Computed values

r²SCAN+U run on CaFe₂(PO₄)₂ (space group C2/c, monoclinic) finished: calculated band gap = 3.15 eV